{"formula": "Ca3At2I4", "sg": "P-1", "xc": "HSE06+D3", "unit cell volume [Å³]": 388.5, "number of formula units Z": 1}
{"formula": "PdPt7Ge4Si4", "sg": "Cm", "xc": "MACE-MPA-0 (machine-learned potential)", "unit cell volume (32 atoms) [Å³]": 509.7}
{"formula": "SrCaLa2Pt", "sg": "P4/mmm", "xc": "r2SCAN", "unit cell volume [Å³]": 196.6, "number of atoms in the cell": 5, "volume per atom [Å³]": 39.32}
{"formula": "cubic BiF3", "xc": "PET-MAD-S 1.6+D3(BJ) (machine-learned potential)", "unit cell volume [Å³]": 184.3, "number of atoms in the cell": 16}
{"formula": "zabuyelite (Li2CO3)", "sg": "C2/c", "xc": "HSEsol", "unit cell volume [Å³]": 227.8, "number of atoms in the cell": 24, "volume per atom [Å³]": 9.490}
{"formula": "Cu2MnZrS4", "sg": "I-42m", "xc": "r2SCAN", "unit cell volume (16 atoms) [Å³]": 325.1}
{"formula": "La3U2Tc4", "sg": "C2/m", "xc": "r2SCAN", "unit cell volume [Å³]": 436.7, "number of formula units Z": 2}
{"formula": "NaMoO3", "sg": "Pnma", "xc": "r2SCAN", "unit cell volume (Z = 4) [Å³]": 226.4}